Simulation summary

β-Ga$_2$O$_3$, $\mathrm{Cl_{O}}$-$\mathrm{C_{O}}$ pair
functional: HSE
complex binding energy for $\mathrm{C_{O}}^{0}$ + $\mathrm{Cl_{O}}^{+1}$ -> ($\mathrm{C_{O}}$–$\mathrm{Cl_{O}}$)$^{+1}$ (positive means attraction): 0.18 eV
complex binding energy for $\mathrm{C_{O}}^{-2}$ + $\mathrm{Cl_{O}}^{+1}$ -> ($\mathrm{C_{O}}$–$\mathrm{Cl_{O}}$)$^{-1}$ (positive means attraction): 1.39 eV

2H-MoS$_2$ in P6$_3$/mmc, hexagonal, $\mathrm{C_{S}}$-$\mathrm{C_{S}}$ pair
functional: r²SCAN
complex binding energy for $\mathrm{C_{S}}^{0}$ + $\mathrm{C_{S}}^{0}$ -> ($\mathrm{C_{S}}$–$\mathrm{C_{S}}$)$^{0}$ (positive means attraction): 0.73 eV
complex binding energy for $\mathrm{C_{S}}^{-1}$ + $\mathrm{C_{S}}^{0}$ -> ($\mathrm{C_{S}}$–$\mathrm{C_{S}}$)$^{-1}$ (positive means attraction): 0.88 eV
complex binding energy for $\mathrm{C_{S}}^{-1}$ + $\mathrm{C_{S}}^{-1}$ -> ($\mathrm{C_{S}}$–$\mathrm{C_{S}}$)$^{-2}$ (positive means attraction): 0.59 eV

4H-SiC, $\mathrm{O_{i}}$-$\mathrm{P_{Si}}$ pair
functional: r²SCAN
complex binding energy for $\mathrm{P_{Si}}^{+1}$ + $\mathrm{O_{i}}^{0}$ -> ($\mathrm{P_{Si}}$–$\mathrm{O_{i}}$)$^{+1}$ (positive means attraction): 0.26 eV
complex binding energy for $\mathrm{P_{Si}}^{+1}$ + $\mathrm{O_{i}}^{-2}$ -> ($\mathrm{P_{Si}}$–$\mathrm{O_{i}}$)$^{-1}$ (positive means attraction): 0.67 eV

diamond cubic Si in Fd-3m, S on Si's site next to interstitial Ni
functional: HSE
complex binding energy for $\mathrm{S_{Si}}^{+2}$ + $\mathrm{Ni_{i}}^{0}$ -> ($\mathrm{S_{Si}}$–$\mathrm{Ni_{i}}$)$^{+2}$ (positive means attraction): 0.14 eV
complex binding energy for $\mathrm{S_{Si}}^{+1}$ + $\mathrm{Ni_{i}}^{0}$ -> ($\mathrm{S_{Si}}$–$\mathrm{Ni_{i}}$)$^{+1}$ (positive means attraction): 0.19 eV
complex binding energy for $\mathrm{S_{Si}}^{0}$ + $\mathrm{Ni_{i}}^{0}$ -> ($\mathrm{S_{Si}}$–$\mathrm{Ni_{i}}$)$^{0}$ (positive means attraction): 0.56 eV

anatase TiO$_2$ in I4$_1$/amd, tetragonal, $\mathrm{Y_{Ti}}$-$\mathrm{Al_{Ti}}$ pair
functional: HSE
complex binding energy for Fermi energy at mid-gap (positive means attraction): 0.03 eV
complex binding energy for Fermi energy at the conduction band edge (positive means attraction): 0.03 eV
complex binding energy for neutral defects (positive means attraction): 0.87 eV

beta-Si$_3$N$_4$, $\mathrm{Si_{N}}$-$\mathrm{B_{Si}}$ pair
functional: r²SCAN
remark: B_Si–Si_N(-2) can rearrange into a lower defect; B_Si–Si_N can rearrange into a lower defect
complex binding energy for $\mathrm{B_{Si}}^{-1}$ + $\mathrm{Si_{N}}^{-1}$ -> ($\mathrm{B_{Si}}$–$\mathrm{Si_{N}}$)$^{-2}$ (positive means attraction): 0.24 eV

hexagonal La$_2$O$_3$ in P-3m1, trigonal, $\mathrm{V_{La}}$-$\mathrm{F_{O}}$ pair
functional: HSE
remark: the host may rearrange around F_O–v_La(0); F_O–v_La can rearrange into a lower defect; the host may rearrange around v_La(-1)
complex binding energy for $\mathrm{F_{O}}^{+1}$ + $\mathrm{V_{La}}^{-1}$ -> ($\mathrm{F_{O}}$–$\mathrm{V_{La}}$)$^{0}$ (positive means attraction): 0.41 eV

alpha-Al2O3 in R-3c, Si on Al's site next to Zn on Al's site
functional: PBE0
complex binding energy for $\mathrm{Si_{Al}}^{+1}$ + $\mathrm{Zn_{Al}}^{+1}$ -> ($\mathrm{Si_{Al}}$–$\mathrm{Zn_{Al}}$)$^{+2}$ (positive means attraction): -0.15 eV
complex binding energy for $\mathrm{Si_{Al}}^{+1}$ + $\mathrm{Zn_{Al}}^{0}$ -> ($\mathrm{Si_{Al}}$–$\mathrm{Zn_{Al}}$)$^{+1}$ (positive means attraction): 0.16 eV
complex binding energy for $\mathrm{Si_{Al}}^{+1}$ + $\mathrm{Zn_{Al}}^{-1}$ -> ($\mathrm{Si_{Al}}$–$\mathrm{Zn_{Al}}$)$^{0}$ (positive means attraction): 0.62 eV
complex binding energy for $\mathrm{Si_{Al}}^{-1}$ + $\mathrm{Zn_{Al}}^{-1}$ -> ($\mathrm{Si_{Al}}$–$\mathrm{Zn_{Al}}$)$^{-2}$ (positive means attraction): -0.05 eV

Ge-I, $\mathrm{F_{i}}$-$\mathrm{F_{i}}$ pair
functional: HSE
complex binding energy for $\mathrm{F_{i}}^{-1}$ + $\mathrm{F_{i}}^{+1}$ -> ($\mathrm{F_{i}}$–$\mathrm{F_{i}}$)$^{0}$ (positive means attraction): 0.95 eV
complex binding energy for $\mathrm{F_{i}}^{-1}$ + $\mathrm{F_{i}}^{-1}$ -> ($\mathrm{F_{i}}$–$\mathrm{F_{i}}$)$^{-2}$ (positive means attraction): -0.16 eV

wurtzite GaN, $\mathrm{N_{i}}$-$\mathrm{B_{Ga}}$ pair
functional: HSE
complex binding energy for $\mathrm{B_{Ga}}^{+1}$ + $\mathrm{N_{i}}^{+2}$ -> ($\mathrm{B_{Ga}}$–$\mathrm{N_{i}}$)$^{+3}$ (positive means attraction): 1.78 eV
complex binding energy for $\mathrm{B_{Ga}}^{0}$ + $\mathrm{N_{i}}^{+2}$ -> ($\mathrm{B_{Ga}}$–$\mathrm{N_{i}}$)$^{+2}$ (positive means attraction): 1.58 eV
complex binding energy for $\mathrm{B_{Ga}}^{0}$ + $\mathrm{N_{i}}^{+1}$ -> ($\mathrm{B_{Ga}}$–$\mathrm{N_{i}}$)$^{+1}$ (positive means attraction): 1.01 eV
complex binding energy for $\mathrm{B_{Ga}}^{0}$ + $\mathrm{N_{i}}^{0}$ -> ($\mathrm{B_{Ga}}$–$\mathrm{N_{i}}$)$^{0}$ (positive means attraction): 1.53 eV
complex binding energy for $\mathrm{B_{Ga}}^{0}$ + $\mathrm{N_{i}}^{-1}$ -> ($\mathrm{B_{Ga}}$–$\mathrm{N_{i}}$)$^{-1}$ (positive means attraction): 1.64 eV

sinoite (Si$_2$N$_2$O), $\mathrm{H_{i}}$-$\mathrm{C_{N}}$ pair
functional: PBE0
complex binding energy for $\mathrm{C_{N}}^{-1}$ + $\mathrm{H_{i}}^{+1}$ -> ($\mathrm{C_{N}}$–$\mathrm{H_{i}}$)$^{0}$ (positive means attraction): 2.80 eV

zinc blende GaAs in F-43m, cubic, $\mathrm{Si_{Ga}}$-$\mathrm{In_{Ga}}$ pair
functional: r²SCAN
complex binding energy for $\mathrm{In_{Ga}}^{0}$ + $\mathrm{Si_{Ga}}^{+1}$ -> ($\mathrm{In_{Ga}}$–$\mathrm{Si_{Ga}}$)$^{+1}$ (positive means attraction): 0.02 eV